Computed values

DFT (r2SCAN) run on Ti3V3Pd2 in Pmm2 finished: d ln μ/d ln V of the magnetic moment μ = 5.72, K = 152 GPa
r2SCAN+rVV10 run on Cs3PaSe3 in C2/m finished: magnetization M = 0.14 Bohr magnetons per atom
DFT (r2SCAN) run on Al2AgCu in Cmcm finished: computed band gap = 0.00 eV
r2SCAN with HSE06 band edges run on FeAsS in P2_1/c, P at the S position finished: ZPL energy for electron capture by the 0 charge state = 0.73 eV, lattice relaxation energy for electron capture by the 0 charge state = 0.16 eV, mean phonon energy E_ph for capture of an electron by the 0 charge state = 43 meV, lower bound on the Huang–Rhys factor S for electron capture in charge state 0 = 3.7, classical ΔE_b for nonradiative electron capture at charge 0 = 0.53 eV, vertical emission energy for radiative electron capture by the 0 state = 0.58 eV
hybrid DFT (HSE06) run on Mg2B24C in P-4n2 finished: computed E_g^dir = 3.39 eV, computed fundamental gap including spin–orbit effects = 3.39 eV
DFT (r2SCAN) run on Ga5Ba5Si in P-6m2 finished: unscreened plasma energy of the conduction electrons = 2.45 eV, smallest principal Drude plasma energy ħω_p = 2.15 eV, lowest volume plasmon energy E_p = 9.97 eV, solar absorptance α_s (opaque) = 50 %, daylight transmittance of a 10 nm film = 25 %, spectral width of the indefinite-permittivity range = 0.00 eV
DFT (r2SCAN) run on a-Si16.5Y12.8B7.3O63.3 (remark: a learned potential made the glass) finished: static relative permittivity = 9.19
PBEsol+DMFT at 600 K with a fixed double counting run on Ti2(CN2)3 in R-3c, double counting: fixed, bands: pbesol, kelvin: 600 finished: relative DMFT spectral weight of the magnetic ions at the poorer gap edge (taken as 0 for no gap or a gap set by a wide band) = 0.00 %
PBE0 run on wurtzite AlN in P63mc, S on N's site next to interstitial N (remark: the host may rearrange around S_N–N_i(+2)) finished: (+2/+1) level relative to the valence band maximum = 1.75 eV
DFT (r2SCAN) run on SrCa2V2O8 in R-3, (0001) surface, ending in Ca over 3 O, from the bulk band edges finished: surface electron affinity (EA) = 1.22 eV
r2SCAN+rVV10 run on Ca5CrN5 in C2/m finished: volume per atom = 17.8 Å3/atom
hybrid DFT (HSE06) run on MoTa2Ba3O9 in P-3m1 finished: maximum magnitude of the atomic-sphere moment μ(Mo) = 1.47 μB, maximum magnitude of the atomic-sphere moment μ(Ta) = 0.10 μB
DFT (r2SCAN) run on IrTi3 in Fm-3m finished: real dielectric function ε_1(633 nm) = 2.6, imaginary part of the dielectric constant at a wavelength of 633 nm = 27
DFT (r2SCAN) run on AgBiCd2S4 in Cmmm finished: volume per atom = 21.2 Å3/atom
r2SCAN, quasi-harmonic to first order run on NiCoV6 in Pm-3 finished: α_V/3 at 300 K (r2SCAN) = 7.0 ppm/°C, linear thermal expansivity α averaged from 300 K to 1000 K using the r2SCAN meta-GGA = 7.6 ppm/°C, r2SCAN Grüneisen parameter γ at 300 K = 1.46, r2SCAN thermal pressure coefficient at 300 K = 4.54 MPa/K
r2SCAN+DMFT at 600 K with a fixed double counting, paramagnetic run on RuY3 in Pnma finished: DMFT gap in the paramagnetic phase = 0.0 eV, DMFT mass enhancement = 1.01, instantaneous local moment (DFT+DMFT) = 1.427 μB
PET-OMat-S (machine-learned potential) run on Sn3Au3CuAg in P3m1, +3% biaxial strain in the (10-10) plane finished: E_strain = 8.087 meV atom⁻¹, direction-averaged in-plane stress σ_ip (positive for tension) = 1.883 GPa
HSEsol run on SiB4Se4 in I-4 finished: computed E_g^dir = 2.88 eV, computed fundamental gap including spin–orbit effects = 1.85 eV, volumetric mass density = 4.77 g/cm^3, E_compound − E_competing phases = 227 meV atom⁻¹
DFT (r2SCAN) run on Y4GaSnO in Cmcm finished: V_zz(O) = 2.64 ×10²¹ V/m², asymmetry parameter of the electric field gradient at O = 0.01, O quadrupolar coupling magnitude = 1.63 MHz, frequency of the uppermost O NQR line = 0.490 MHz
DFT (r2SCAN) run on Be2AgKF6 in C2/c finished: minimum Be–F interatomic distance = 1.51 Å, minimum Ag–F interatomic distance = 2.41 Å, minimum K–F interatomic distance = 2.65 Å
DFT (r2SCAN) run on Li6Si2O7 in P-421m finished: formation energy per atom = -2.61 eV/atom
DFT (r2SCAN) run on Ni3Pt11 in P2/m finished: rigidity modulus = 78 GPa, modulus of elasticity in tension = 210 GPa
DFT (r2SCAN) run on Prussian blue analogue K2NiFeC6N6 (remark: has imaginary modes; without LO-TO splitting) finished: highest-frequency Γ mode without LO–TO splitting = 2207 1/cm
r2SCAN+rVV10 run on Ni3Au3Te8 in R-3m finished: electron occupation of the 5p subshell per tellurium atom = 4.3, band center ε_5p − E_F of occupied Te states = -3.75 eV